DFT results

La3Mg7Sn4 (C2/m) by r²SCAN -> CIELAB lightness L* 78, CIELAB a* 1, CIELAB b* -1, chroma C* 1
Ta3VS6 (P6322) by r²SCAN -> density of states at the Fermi level 0.059 per eV per atom